Simulation summary

formula  space group  case  theory  remark  result
tetragonal Cu5Zn4Ga  P4/mmm, no. 123  -  r2SCAN  -  energy of formation -0.09 eV per atom
triclinic C8H20Br2CoO6  P-1, no. 2  -  r2SCAN+rVV10  -  bulk over shear modulus 1.63; longitudinal sound speed 3.64 km/s; transverse sound speed 2.12 km/s; mean sound speed 2.35 km/s; Debye temperature 332 K; minimum lattice thermal conductivity 0.99 W/(m K)
monoclinic KSr2PuO6  P21/c, no. 14  -  r2SCAN shifted to the HSE06 gap  -  refractive index at 589 nm (at 5° from c) 2.06; refractive index at 589 nm (along b) 2.07; refractive index at 589 nm (nearly perpendicular to the bc plane) 2.09
hexagonal Hf2Al  P-62m, no. 189  on the lattice of Ti2Al  r2SCAN  without LO-TO splitting  top optical phonon 409 cm⁻¹
rhombohedral KLaO2  R-3m, no. 166  -  HSE06  -  energy of formation -2.69 eV per atom
tetragonal Hf4GaGe  P4/mbm, no. 127  2 + 2 superlattice  r2SCAN  -  density 12.29 g/cm³; mean distance to the nearest neighbour 2.755 Å; lattice constant a 6.646 Å; lattice constant c 10.48 Å; mean distance from Ge to its 10 nearest neighbours 2.797 Å; mean distance from Ga to its 10 nearest neighbours 2.790 Å
tetragonal CaTiO3  I4/mcm  +2.4% uniaxial strain along [100], other dimensions held  r2SCAN  doubtful  mean electron mass 0.90 electron masses
monoclinic Cu2Ga2Te3Se  C2, no. 5  -  strained cells' stresses (r2SCAN)  -  longitudinal modulus, as AMSET was given it 96 GPa